Computed values

cubic indium arsenide (110) deposited on tetragonal bismuth oxytelluride (103) / r²SCAN+rVV10 / ideal work of separation (W_sep) 0.763 J m-2 / shortest interatomic distance across the interface 2.17 Å / interfacial dipole 0.215 eV
AgB3O5 (space group Pna2_1, orthorhombic) / HSE06 / calculated VBM–CBM gap 4.63 eV
Y3ReB7 (space group Cmcm, orthorhombic) / r²SCAN / C44 163 GPa / C55 173 GPa / C66 141 GPa
NaCdAs (space group Pnma) / HSE06 with spin–orbit coupling / Seebeck coefficient along c at zero doping and T = 300 K -243 μV K⁻¹ / Seebeck coefficient along c at zero doping and T = 600 K -150 μV K⁻¹ / Seebeck coefficient along c at zero doping and T = 900 K -125 μV K⁻¹
Be2Sn2As3P (space group C2, monoclinic), promethium incorporated on the tin sublattice (PmSn), optimal growth conditions for forming the defect / r²SCAN with HSE06 band edges / defect formation energy ΔHD,q (q = +1, EF = EV) 3.46 eV / defect formation energy ΔHD,q (q = 0, EF = EV) 2.94 eV / defect formation energy ΔHD,q (q = -1, EF = EV) 2.97 eV
Rh2PdZn3 (space group P4/mmm, tetragonal) / r²SCAN / shear modulus 76.5 GPa / E-modulus 201 GPa / Poisson ratio (ν) 0.32 / crystal density 10.4 g/cm³ / bulk modulus B 183 GPa / universal elastic anisotropy index 0.65
hexagonal BN, aluminum–vacancy complex (AlB–VN) / HSE06 (remark: Al_B–v_N(-1) has rearranged away from the named sites; some electrons of Al_B(-2) may be the host's own) / pair binding energy for Fermi energy at the conduction band edge (> 0 is attractive) 2.66 eV
Ta4AlC3 MAX phase / r²SCAN / superconducting gap Δ 0.41 meV / relative spread of the superconducting gap 33 % / London penetration depth λL 70 nm / coherence length 140 nm / renormalized Sommerfeld coefficient γ0(1 + λep) 10 mJ/(K² mol of formula units) / total density of states at EF (spin up + spin down) 0.34 per eV per atom